[r²SCAN+rVV10] BiS4Ta (C2/m): theoretical monolayer bandgap Eg = 0.00 eV
[r²SCAN+rVV10] As2HO6P (P2_1/c): theoretical monolayer bandgap Eg = 5.16 eV, theoretical lowest single-layer direct bandgap = 5.37 eV
[r²SCAN+rVV10] PSSe3Y (P-1): theoretical monolayer bandgap Eg = 1.82 eV, theoretical lowest single-layer direct bandgap = 2.00 eV
[DFT-HSE06] AgAu2F12 (P-1): theoretical monolayer bandgap Eg = 2.50 eV
[DFT-HSE06] C8H7BaNO5 (P-1): theoretical monolayer bandgap Eg = 4.06 eV
[r²SCAN+rVV10] Bi2MnTe4 (R-3m): theoretical monolayer bandgap Eg = 1.07 eV, theoretical single-layer minimum direct Eg (same spin channel) = 1.33 eV, theoretical monolayer band gap with spin-orbit coupling = 0.18 eV
[DFT-HSE06] MoTe4Br (P-1): theoretical monolayer bandgap Eg = 1.64 eV
[DFT-HSE06] C3H2AgN3O2 (P2_1/c): theoretical monolayer bandgap Eg = 2.88 eV